[DFT-HSE06] pyrochlore-type scandium pyrosilicate: electronic permittivity = 3.85, refractive index = 1.96, birefringence = 0.000, reflectance below the gap = 0.105, electronic polarisability = 11.6 Å³ per formula unit [observed: Sc2Si2O7 (thortveitite, C2/m): refractive index = 1.809 (single crystal, at 589 nm, greatest principal value)]
[r2SCAN+U] barium nickel niobate (Ba3NiNb2O9) (#164), at a temperature of 600 K: lattice thermal conductivity (a) = 2.9 W/(m K), lattice thermal conductivity (b) = 2.9 W/(m K), lattice thermal conductivity (c) = 2.6 W/(m K)
[r2SCAN+rVV10] Mg2SnBi (P4/mmm): calculated band gap = 0.00 eV
[r2SCAN+rVV10] Bi2AuF12 (#2): energy above hull = 78 meV/atom, cohesive energy = 3.10 eV/atom, density = 6.46 g/cm³, formation energy with spin-orbit coupling = -1.726 eV/atom
[DFT-r2SCAN] Ba3NbO6 (#1): bulk over shear modulus = 2.86, longitudinal sound speed = 4.63 km/s, transverse sound speed = 2.26 km/s, mean sound speed = 2.54 km/s, Debye temperature = 291 K, minimum lattice thermal conductivity = 0.76 W/(m K)
[r2SCAN shifted to the HSE06 gap with spin–orbit coupling] Tl3Y2BiS6 (#12): refractive index at long wavelengths = 2.95, electronic permittivity = 8.71, refractive index at 589 nm = 3.70, birefringence at long wavelengths = 0.079, birefringence at 589 nm = 0.210, onset of direct absorption at 1 per μm = 2.00 eV
[DFT (LDA)] Hf4ZrS10 (#12), 2D slab, 1 ML: surface ionization energy = 6.56 eV
[DFT-r2SCAN] Sr2CrPt4Ga3 (P-4m2): largest spin moment within a sphere = 3.43 μB